DFT results

Within r²SCAN, interstitial O in Mn2Fe7 (P-3m1) is found to have a volume that one added O atom takes up of 7.1 Å³ and a change of the cell's net moment with one O atom added of 0.51 μB.